{"formula": "Ni3Sn4 with Ag on 2 of 9 Ni sites", "xc": "r²SCAN", "volume change relative to the constituent elements [%]": -9.31, "ΔH_f [eV/atom]": -0.164, "energy relative to competing phases [eV/atom]": 0.029}
{"formula": "NiBi2 phase", "xc": "r²SCAN", "volume change relative to the constituent elements [%]": -14.09, "ΔH_f [kJ/mol]": 6.12, "energy relative to competing phases [kJ/mol]": 6.12, "Young's modulus [GPa]": 49.900, "incompressibility [GPa]": 43.3, "elastic shear modulus [GPa]": 19.1}
{"formula": "Au8Al3 alloyed with Ni at 10 of 32 Au positions", "xc": "r²SCAN", "remark": "it fails the test of stability", "volume change relative to the constituent elements [%]": -3.05, "ΔH_f [eV/atom]": -0.2927, "energy relative to competing phases [eV/atom]": 0.0631}
{"formula": "Cu2Al3 alloyed with Sn at 2 of 12 Al positions", "xc": "r²SCAN", "remark": "it fails the test of stability", "volume change relative to the constituent elements [%]": 1.74, "ΔH_f [eV/atom]": -0.0927, "energy relative to competing phases [eV/atom]": 0.099}
{"formula": "Ni5Al3 with Ag on 5 of 15 Ni sites", "xc": "r²SCAN", "remark": "it fails the test of stability", "volume change relative to the constituent elements [%]": -6.84, "ΔH_f [eV/atom]": -0.346, "energy relative to competing phases [eV/atom]": 0.17}
{"formula": "Ni3In7 alloyed with Pd at 1 of 6 Ni positions", "xc": "r²SCAN", "volume change relative to the constituent elements [%]": -9.50, "ΔH_f [eV/atom]": -0.2277, "energy relative to competing phases [eV/atom]": 0.0018}
{"formula": "Au2Al alloyed with Pb at 3 of 8 Al positions", "xc": "r²SCAN", "remark": "it fails the test of stability", "volume change relative to the constituent elements [%]": 3.60, "ΔH_f [eV/atom]": -0.1922, "energy relative to competing phases [eV/atom]": 0.0333}
{"formula": "Au10In3 phase", "xc": "r²SCAN", "volume change relative to the constituent elements [%]": -6.59, "ΔH_f [kJ/mol]": -165, "energy relative to competing phases [kJ/mol]": -1.6, "Young's modulus [GPa]": 48.6, "incompressibility [GPa]": 131, "elastic shear modulus [GPa]": 17}
{"formula": "Cu7In3 phase", "xc": "r²SCAN", "volume change relative to the constituent elements [%]": -9.40, "ΔH_f [kJ/mol]": -36.6, "energy relative to competing phases [kJ/mol]": -15.3}
{"formula": "AuSn4 with Fe on 1 of 4 Au sites", "xc": "r²SCAN", "volume change relative to the constituent elements [%]": -1.55, "ΔH_f [eV/atom]": -0.0337, "energy relative to competing phases [eV/atom]": 0.044}
{"formula": "Au10In3 alloyed with Sb at 3 of 6 In positions", "xc": "r²SCAN", "remark": "it fails the test of stability", "volume change relative to the constituent elements [%]": -5.54, "ΔH_f [eV/atom]": -0.0235, "energy relative to competing phases [eV/atom]": 0.053}
{"formula": "Co2Al9 with Fe on 1 of 4 Co sites", "xc": "r²SCAN", "volume change relative to the constituent elements [%]": -1.67, "ΔH_f [eV/atom]": -0.254, "energy relative to competing phases [eV/atom]": 0.0019}
{"formula": "CuAl-based alloy with site fractions of 5/10 Pt on the Cu sublattice and 2/10 Sb on the Al sublattice", "xc": "r²SCAN", "remark": "it fails the test of stability", "volume change relative to the constituent elements [%]": -2.94, "ΔH_f [eV/atom]": -0.5569, "energy relative to competing phases [eV/atom]": 0.1439}
{"formula": "Au3In with Cu on 4 of 18 Au sites and Sb on 1 of 6 In sites", "xc": "r²SCAN", "volume change relative to the constituent elements [%]": -6.00, "ΔH_f [eV/atom]": -0.0905, "energy relative to competing phases [eV/atom]": 0.047}
{"formula": "PtPb2 phase", "xc": "r²SCAN", "volume change relative to the constituent elements [%]": -7.93, "ΔH_f [kJ/mol]": -49.5, "energy relative to competing phases [kJ/mol]": 16.5, "Young's modulus [GPa]": 45.9, "incompressibility [GPa]": 83, "elastic shear modulus [GPa]": 16}
{"formula": "PtGa with Cu on 1 of 12 Pt sites and Al on 4 of 12 Ga sites", "xc": "r²SCAN", "volume change relative to the constituent elements [%]": -11.2, "ΔH_f [eV/atom]": -0.786, "energy relative to competing phases [eV/atom]": 0.0015}
{"formula": "AuZn3-based alloy with site fractions of 1/8 Ni on the Au sublattice and 7/24 Sn on the Zn sublattice", "xc": "r²SCAN", "remark": "it fails the test of stability", "volume change relative to the constituent elements [%]": 4.72, "ΔH_f [eV/atom]": -0.0930, "energy relative to competing phases [eV/atom]": 0.078}
{"formula": "Au9In4-based alloy with site fractions of 14/36 Ag on the Au sublattice and 3/16 Ga on the In sublattice", "xc": "r²SCAN", "remark": "it fails the test of stability", "volume change relative to the constituent elements [%]": -5.57, "ΔH_f [eV/atom]": -0.157, "energy relative to competing phases [eV/atom]": 0.0027}
{"formula": "Cu5Zn8 alloyed with Ni at 5 of 10 Cu positions", "xc": "r²SCAN", "volume change relative to the constituent elements [%]": -4.28, "ΔH_f [eV/atom]": -0.168, "energy relative to competing phases [eV/atom]": 0.0064}
{"formula": "Ni2Ga alloyed with Sb at 2 of 8 Ga positions", "xc": "r²SCAN", "volume change relative to the constituent elements [%]": -17.0, "ΔH_f [eV/atom]": -0.243, "energy relative to competing phases [eV/atom]": 0.059}
{"formula": "Ag3Sn alloyed with Au at 9 of 18 Ag positions", "xc": "r²SCAN", "volume change relative to the constituent elements [%]": -5.22, "ΔH_f [eV/atom]": -0.0615, "energy relative to competing phases [eV/atom]": 0.0349}
{"formula": "FeSn2 with Cu on 4 of 8 Fe sites and Pb on 8 of 16 Sn sites", "xc": "r²SCAN", "remark": "it fails the test of stability", "volume change relative to the constituent elements [%]": -7.47, "ΔH_f [eV/atom]": 0.150, "energy relative to competing phases [eV/atom]": 0.17}
{"formula": "PdSn alloyed with Ni at 6 of 12 Pd positions", "xc": "r²SCAN", "volume change relative to the constituent elements [%]": -9.85, "ΔH_f [eV/atom]": -0.3769, "energy relative to competing phases [eV/atom]": 0.0470}
{"formula": "AgZn phase", "xc": "r²SCAN", "volume change relative to the constituent elements [%]": -2.30, "ΔH_f [kJ/mol]": -5.98, "energy relative to competing phases [kJ/mol]": -0.40, "Young's modulus [GPa]": 63.0, "incompressibility [GPa]": 108, "elastic shear modulus [GPa]": 22}